First-principles data

Calculations on Pt2 Sb1 Sn1 (No. 11) with r²SCAN yield a unit cell volume (Z = 2) of 158.5 Å³ and a volume per atom of 19.81 Å³. With r²SCAN, we obtain for F6 Rh1 Zn1 (No. 148) a cell volume V (hexagonal axes) of 293.3 Å³, a number of atoms in the cell of 24 and a volume per atom of 12.22 Å³. With r²SCAN, we obtain for CaEu2NbO6 (P21/c) a volume of the conventional unit cell (Z = 2) of 272.8 Å³. Calculations on Ca1 La5 S8 (No. 82) with r²SCAN yield a volume of the unit cell of 666.7 Å³, a number of formula units Z of 2 and a volume per atom of 23.81 Å³.